Simulation summary

Formula  Space group  System  Method  Remark  Result  experimental value
monoclinic Nb6O13  C2/m, No. 12  -  r2SCAN  -  shortest Nb–O distance 1.76 Å  -
rhombohedral InGa2B2Sb5  R3m, No. 160  at 1.5 GPa  PBEsol  -  lowest zone-center optical phonon frequency (negative if imaginary) 23.94 1/cm  -
triclinic Te2O3F2  P-1, No. 2  C_O, 2i site, fractional coordinates 0.01, 0.87, 0.7, growth regime where this defect forms most readily  r²SCAN+rVV10 with HSE06 band edges  further charges may be stable  defect formation energy E^f for a mid-gap Fermi level 4.27 eV  -
tetragonal Sr2SiO4  I4/mmm, No. 139  -  r2SCAN  -  lowest zone-center optical phonon frequency (negative if imaginary) 149.8 1/cm; direction-averaged lattice contribution to the thermal conductivity at 300 K 11.53 W/(m K); phonon thermal conductivity perpendicular to the c-axis at 300 K 12.37 W/(m K); κ_ph ∥ c at 300 K 9.840 W/(m K); orientation-averaged phonon thermal conductivity at 300 K for isotopically pure material 11.57 W/(m K)  -
tetragonal TiRh5Zn2  I4/mmm, No. 139  -  r2SCAN  metallic, and in good metals electrons carry most of the heat  Pugh's ratio B/G 2.14; speed of longitudinal sound waves 5.81 km s⁻¹; shear wave velocity 3.12 km s⁻¹; average elastic wave velocity v_m 3.48 km s⁻¹; θ_D 433 K; lower limit of lattice thermal conductivity 1.2 W/(m K)  -
tetragonal Zn5Cu4  I4/mmm, No. 139  at 12 GPa  PBEsol  -  lowest zone-center optical phonon frequency (negative if imaginary) 122.4 1/cm  -
SrAgIn3  Cmcm  -  r2SCAN  -  unscreened plasma frequency 5.00 eV; root-mean-square Fermi velocity 8.41 ×10⁵ m/s; electrical resistivity times electron MFP 17.5 ×10⁻¹⁶ Ω m²; lowest plasma frequency ω_p 4.49 eV; largest principal plasma frequency 5.35 eV; ρλ product along the best axis 15.4 ×10⁻¹⁶ Ω m²  -
cubic Mg4B6O13  I-43m, No. 217  -  r2SCAN  -  volume 9 A^3/atom  -
tetragonal Li2PtF6  P42/mnm, No. 136  -  r2SCAN  -  vibrational free energy F_vib at T = 50 K 59 meV/atom; vibrational free energy F_vib at T = 100 K 58 meV/atom; vibrational free energy F_vib at T = 200 K 47 meV/atom; vibrational free energy F_vib at T = 298 K 29 meV/atom; vibrational free energy F_vib at T = 600 K -63 meV/atom; vibrational free energy F_vib at T = 1000 K -243 meV/atom  -
monoclinic LaAuTe2  Pm, No. 6  -  r²SCAN+rVV10  -  energy above the convex hull 129 meV/atom; energy of cohesion 4.36 eV per atom; volumetric mass density 8.09 g/cm3; spin-orbit-corrected formation energy per atom -1.101 eV per atom  -
monoclinic Pb6S2Te3Se  Cm, No. 8  -  r2SCAN  -  ω_max(Γ) of the simulation cell 186.4 1/cm; Pb3STe2–Pb3SSe2 mixing energy (P-3m1 endmembers as reference) 5.536 meV/atom  -
crystalline Zr3MoN4/amorphous Al2O3, with 7 O/nm² at the interface  -  -  r2SCAN  a learned potential made the glass; this method failed its lab check  Φ_m,eff 5.139 eV  -
monoclinic Ba3In2Ge4  C2/m, No. 12  -  r2SCAN  -  PDOS(E_F) of barium 5d orbitals per eV per atom of Ba 0.55; PDOS(E_F) of indium 5s orbitals per eV per atom of In 0.045; PDOS(E_F) of indium 5p orbitals per eV per atom of In 0.40; PDOS(E_F) of germanium 4s orbitals per eV per atom of Ge 0.029; PDOS(E_F) of germanium 4p orbitals per eV per atom of Ge 0.26  -
tetragonal Sr2Ca4Bi3F2  I4/mmm, No. 139  -  r²SCAN+rVV10  -  Ca quadrupolar coupling constant C_Q (absolute value) 1.93 MHz; highest ν_NQR(Ca) 0.414 MHz; principal component of the electric field gradient at the fluorine site -2.59 ×10²¹ V/m²; (V_xx − V_yy)/V_zz at the F site 0.00  -
tetragonal CaO2(001) on top of anti-PbCl2-type Cs2S(100)  -  -  r²SCAN+rVV10 with HSE06 band edges  -  barrier height for holes going from CaO2 to Cs2S -1.69 eV  -
tetragonal AgMgSbO4  I-4, No. 82  -  MACE-MPA-0 (machine-learned potential)  -  E_form -1.5 eV per atom  -
orthorhombic Ag2ZnSiS2Se2  Fmm2, No. 42  -  TASK  -  m_e* 0.23 m0  -
monoclinic Ni3ZnB2  C2/m, No. 12  -  r2SCAN  -  elastic tensor component C44 111 GPa; elastic tensor component C55 82.0 GPa; elastic tensor component C66 134 GPa; elastic tensor component C15 -10.1 GPa; elastic tensor component C25 -0.6 GPa; elastic tensor component C35 10.1 GPa  -
orthorhombic ScCoCu  Imma, No. 74  -  r2SCAN  -  volume-normalized absorption cross section of a small nanosphere in water (400–700 nm) 16 μm²/μm³; volume-normalized absorption cross section of a small nanosphere in water (700–1350 nm) 4.6 μm²/μm³  -
SrCuInS3  P21/m  La on Sr's site, in the growth that favours it most  r²SCAN with HSE06 band edges  further charges may be stable  defect formation energy ΔH_D,q (q = +1, E_F = E_V) -0.40 eV; defect formation energy ΔH_D,q (q = -1, E_F = E_V) 2.93 eV  -
orthorhombic CrIr2  Pnma, No. 62  -  r2SCAN  -  principal component of the electric field gradient at the chromium site 0.37 ×10²¹ V/m²; Cr quadrupolar coupling constant C_Q (absolute value) 1.33 MHz; highest ν_NQR(Cr) 0.668 MHz  -
cubic Sm  Fm-3m, No. 225  -  r2SCAN  -  unscreened plasma frequency 5.01 eV; root-mean-square Fermi velocity 5.15 ×10⁵ m/s; electrical resistivity times electron MFP 10.2 ×10⁻¹⁶ Ω m²  -
Cs5TlCl6  C2/m  -  r²SCAN+rVV10  -  frequency of the highest phonon mode 165 1/cm; maximum ω_LO(Γ) 165 1/cm; average phonon frequency 81 1/cm; Debye temperature Θ_D based on the mean phonon frequency ⟨ω⟩ 154 K; max. phononic bandgap width 16 1/cm; zero-point vibrational energy 15.0 meV/atom  -
LiBaF3  Pm-3m  -  r2SCAN  -  B_0 80 GPa  bulk modulus 74.24 GPa (cubic, 293 K, adiabatic, from single-crystal elastic constants, ultrasonic pulse)
rhombohedral InF3(0001) covered by rhombohedral ZnPdF6(0001)  -  -  r²SCAN+rVV10  -  work of interfacial separation 1.20 J/m^2; minimum atom–atom distance between film and substrate 1.94 Å; dipole potential step across the interface 0.849 eV  -
monoclinic SiS2  P21/c, No. 14  small electron polaron  r²SCAN+rVV10  -  E_ST 0.02 eV; level position below the CBM 1.08 eV; distortion energy E_dist 1.06 eV  -
Mn3Cr2Si3O12 garnet  -  temperature: 300 K  r²SCAN+U  -  median mean free path of heat-carrying phonons 20 nm; median v_g of heat-carrying phonons 3.7 km s⁻¹; median τ of heat-carrying phonons 4.3 ps  -
LaRuIrB2  I-4m2  -  HSE06  -  density of states N(E) averaged over approximately E_F ± 0.4 eV 0.218 states/eV per atom  -
rhombohedral In2Al5N4As3  R3m, No. 160  -  GAM  -  E_form 0.0 eV per atom  -
orthorhombic TiNb4Sn  Cmmm, No. 65  -  r2SCAN  -  E_form -0.1 eV per atom  -
monoclinic SrTeF6  C2/m, No. 12  -  PBEsol  -  lowest zone-center optical phonon frequency (negative if imaginary) 15.32 1/cm; ε_∞ (isotropic average) 2.144; mean long-wavelength refractive index 1.464  -
orthorhombic FeGa  Pnma, No. 62  -  r2SCAN  -  volumetric mass density 8.00 g/cm3; E_compound − E_competing phases 82 meV/atom; energy of cohesion 3.79 eV per atom; density of states at the Fermi level 0.50 per eV per atom  -